First-principles data

## Ba2OsOF6 (Cc, no. 9)
r2SCAN results
E_hull: 0.0 meV/atom
energy of cohesion: 5.20 eV atom⁻¹
mass density: 6.30 g cm⁻³

## Al6Am4O12Te (I-43m)
r2SCAN results
E_hull: 1 meV/atom
energy of cohesion: 5.97 eV atom⁻¹
mass density: 5.89 g cm⁻³
formation enthalpy with spin-orbit coupling: -3.026 eV atom⁻¹

## AgSbH2F8 (P-1, no. 2)
r2SCAN+rVV10 results
E_hull: 40 meV/atom
energy of cohesion: 3.50 eV atom⁻¹
mass density: 4.24 g cm⁻³
formation enthalpy with spin-orbit coupling: -2.015 eV atom⁻¹

## Na3CeU2Se6 (C2/m, no. 12)
r2SCAN+rVV10 results
E_hull: 0.0 meV/atom
energy of cohesion: 4.69 eV atom⁻¹
mass density: 5.96 g cm⁻³
formation enthalpy with spin-orbit coupling: -1.673 eV atom⁻¹

## C12H17IO3 (P21)
r2SCAN+rVV10 results
E_hull: 152 meV/atom
energy of cohesion: 4.56 eV atom⁻¹
mass density: 1.76 g cm⁻³
formation enthalpy with spin-orbit coupling: -0.253 eV atom⁻¹

## SrAgPdF6 (P-31c, no. 163)
r2SCAN results
E_hull: 98 meV/atom
energy of cohesion: 3.83 eV atom⁻¹
mass density: 5.13 g cm⁻³

## Ba2ThI8 (C2/m)
r2SCAN+rVV10 results
E_hull: 72 meV/atom
energy of cohesion: 3.75 eV atom⁻¹
mass density: 4.84 g cm⁻³
formation enthalpy with spin-orbit coupling: -1.692 eV atom⁻¹

## SrBiCuOSe2 (P21/m, no. 11)
r2SCAN results
E_hull: 3 meV/atom
energy of cohesion: 3.95 eV atom⁻¹
mass density: 6.74 g cm⁻³
formation enthalpy with spin-orbit coupling: -1.255 eV atom⁻¹